GW (G₀W₀@r2SCAN) gives CuNiF4 [P21/c] a quasiparticle weight at valence top of 0.66 and a quasiparticle weight at conduction bottom of 0.65.